[r2SCAN] orthorhombic Cu2Ge3Y3 (Cmcm, No. 63): average Y Bader charge = 1.57 e, average Cu Bader charge = -0.45 e, average Ge Bader charge = -1.27 e
[r2SCAN] orthorhombic Hf2Sn (Pnma, No. 62): average Hf Bader charge = 0.70 e, average Sn Bader charge = -1.40 e
[r2SCAN+rVV10] Na3Sr3Bi2P (P-62m): average Na Bader charge = 0.77 e, average Sr Bader charge = 1.36 e, average Bi Bader charge = -2.10 e, average P Bader charge = -2.20 e
[r2SCAN+rVV10] monoclinic Nb2PdSe6 (C2/m, No. 12): average Pd Bader charge = 0.11 e, average Nb Bader charge = 1.67 e, average Se Bader charge = -0.58 e
[r2SCAN] Sr3RhO6 (C2/m): average Sr Bader charge = 1.61 e, average Rh Bader charge = 2.04 e, average O Bader charge = -1.14 e
[r2SCAN] Zr2V3Ni (P63/mmc): average Zr Bader charge = 1.16 e, average V Bader charge = -0.22 e, average Ni Bader charge = -1.67 e
[r2SCAN+U] trigonal FrO8S2V (P-3, No. 147): average Fr Bader charge = 0.95 e, average V Bader charge = 2.09 e, average S Bader charge = 4.11 e, average O Bader charge = -1.41 e
[r2SCAN+rVV10] tetragonal Ba5OSb3 (I4/mcm, No. 140): average Ba Bader charge = 1.30 e, average Sb Bader charge = -1.69 e, average O Bader charge = -1.45 e
[r2SCAN] Pd8GaTe2 (C2/m): average Pd Bader charge = -0.17 e, average Ga Bader charge = 0.69 e, average Te Bader charge = 0.33 e
[r2SCAN+rVV10] Rb3AlBi2 (Ibam): average Rb Bader charge = 0.71 e, average Al Bader charge = 1.24 e, average Bi Bader charge = -1.69 e
[r2SCAN+U] rhombohedral BiNi2O6Y (R3, No. 146): average Y Bader charge = 2.27 e, average Bi Bader charge = 2.54 e, average Ni Bader charge = 1.31 e, average O Bader charge = -1.24 e
[r2SCAN] tetragonal Au7BiSr2 (P-4m2, No. 115): average Sr Bader charge = 1.50 e, average Au Bader charge = -0.49 e, average Bi Bader charge = 0.41 e
[r2SCAN] ZnScGaO4 (Imma): average Zn Bader charge = 1.34 e, average Sc Bader charge = 2.09 e, average Ga Bader charge = 1.97 e, average O Bader charge = -1.35 e
[r2SCAN+rVV10] tetragonal magnesium indium telluride (P-42m, No. 111): average Mg Bader charge = 1.59 e, average In Bader charge = 0.82 e, average Te Bader charge = -0.81 e
[r2SCAN] hexagonal Al2GeLa6 (P-62m, No. 189): average La Bader charge = 0.88 e, average Al Bader charge = -1.65 e, average Ge Bader charge = -1.98 e
[r2SCAN] tetragonal O6OsRa2Sr (I4/m, No. 87): average Ra Bader charge = 1.63 e, average Sr Bader charge = 1.57 e, average Os Bader charge = 2.56 e, average O Bader charge = -1.23 e
[r2SCAN] Sc2WC2 (C2/c): average Sc Bader charge = 1.58 e, average W Bader charge = 0.68 e, average C Bader charge = -1.92 e
[r2SCAN+U] rhombohedral NpO8Rb3Y3 (R-3m, No. 166): average Rb Bader charge = 0.83 e, average Y Bader charge = 2.19 e, average Np Bader charge = 2.39 e, average O Bader charge = -1.43 e
[r2SCAN+rVV10] C10H9N3O2S (P-1): average C Bader charge = 0.24 e, average H Bader charge = 0.14 e, average O Bader charge = -1.39 e, average N Bader charge = -1.36 e, average S Bader charge = 3.19 e
[r2SCAN] Zr2MnIr3Si4 (P-4m2): average Zr Bader charge = 1.75 e, average Mn Bader charge = 0.49 e, average Ir Bader charge = -2.50 e, average Si Bader charge = 0.88 e
[r2SCAN+rVV10] C14H18ClCuN4S2 (P-1): average N Bader charge = -1.32 e, average H Bader charge = 0.16 e, average Cu Bader charge = 0.61 e, average C Bader charge = 0.19 e, average S Bader charge = -0.06 e, average Cl Bader charge = -0.74 e
[r2SCAN] tetragonal AgCu5Pd4 (P4/mmm, No. 123): average Pd Bader charge = -0.27 e, average Cu Bader charge = 0.23 e, average Ag Bader charge = -0.06 e
[r2SCAN] tetragonal AlGaSc6 (P4/mmm, No. 123): average Ga Bader charge = -2.37 e, average Al Bader charge = -2.38 e
[r2SCAN+rVV10] monoclinic BiLiPb2Te4 (P2/m, No. 10): average Li Bader charge = 0.90 e, average Pb Bader charge = 0.76 e, average Bi Bader charge = 0.82 e, average Te Bader charge = -0.81 e
[r2SCAN+rVV10] trigonal MoS2SeTeW (P3m1, No. 156): average W Bader charge = 1.33 e, average Mo Bader charge = 0.96 e, average Te Bader charge = -0.27 e, average Se Bader charge = -0.58 e, average S Bader charge = -0.72 e
[r2SCAN] cubic CaF6Hf (Fm-3m, No. 225): average Ca Bader charge = 1.73 e, average Hf Bader charge = 2.94 e, average F Bader charge = -0.78 e
[r2SCAN] monoclinic Pd3Pt4Zn (C2/m, No. 12): average Pd Bader charge = 0.04 e, average Pt Bader charge = -0.20 e, average Zn Bader charge = 0.69 e
[r2SCAN] orthorhombic disodium molybdate (Fddd, No. 70): average Na Bader charge = 0.90 e, average Mo Bader charge = 2.67 e, average O Bader charge = -1.12 e
[r2SCAN] La2MgAu3Ga4 (P-4m2): average La Bader charge = 1.59 e, average Mg Bader charge = 1.49 e, average Au Bader charge = -1.37 e, average Ga Bader charge = -0.14 e
[r2SCAN] cubic BPrRh3 (Pm-3m, No. 221): average Pr Bader charge = 1.58 e, average Rh Bader charge = -0.49 e, average B Bader charge = -0.12 e
[r2SCAN] tetragonal EuF4Fr2 (I4/mmm, No. 139): average Fr Bader charge = 0.89 e, average Eu Bader charge = 1.71 e, average F Bader charge = -0.87 e
[r2SCAN] hexagonal Co3FeNb2 (P6_3/mmc, No. 194): average Nb Bader charge = 0.92 e, average Fe Bader charge = -0.13 e, average Co Bader charge = -0.57 e